DFT results

Q: What does r²SCAN give for tetragonal MgNdSi₂ (I4₁/amd)?
A: The g(EF) is 0.24 per eV per atom.

Task: estimate the r²SCAN result for tetragonal FeCeGe₃ (I4mm).
Answer: g(EF) 0.50 per eV per atom